Calculated properties

1. TiNbIn2 in P4/mmm: DFT (PBEsol) resistivity times mean free path, ρλ (mean over directions) 13.97 10⁻¹⁶ Ω m², resistivity times mean free path, ρλ (in the basal plane) 13.57 10⁻¹⁶ Ω m², resistivity times mean free path, ρλ (along c) 14.86 10⁻¹⁶ Ω m², Poisson's ratio (Hill average) 0.302